Ti3AlO (space group Cmcm, #63) was studied in PBEsol+DMFT, where its Sommerfeld coefficient γ equals 9.780 mJ/(mol K²).
CoSi2 (space group I4/mcm, #140) (external pressure of 4.5 GPa) was studied in PBEsol+DMFT, where its Sommerfeld coefficient γ equals 2.760 mJ/(mol K²). Experiment gives CoSi2 (Fm-3m) at ambient pressure a Sommerfeld coefficient of 3.69 mJ/(mol K²) (low-temperature specific heat).
The (110) surface of V3PdCu (space group I4mm) (4.2 Å film) was studied in PBEsol+DMFT, where its Sommerfeld coefficient γ equals 22.270 mJ/(mol K²).
Within PBEsol+DMFT, Zr4TiGa (space group P4/mmm, #123) is found to have a Sommerfeld coefficient γ of 17.994 mJ/(mol K²).
Within PBEsol+DMFT, Cu3Au-type TiPt3 is found to have a Sommerfeld coefficient γ of 2.948 mJ/(mol K²).
Within PBEsol+DMFT, V2Ga (space group I4/mmm, #139) is found to have a Sommerfeld coefficient γ of 8.517 mJ/(mol K²).
Within PBEsol+DMFT, MgLaRhSi2 (space group I-4m2, #119) is found to have a Sommerfeld coefficient γ of 4.215 mJ/(mol K²).
Within PBEsol+DMFT, WMo2Co2 (space group I4mm, #107) is found to have a Sommerfeld coefficient γ of 20.855 mJ/(mol K²).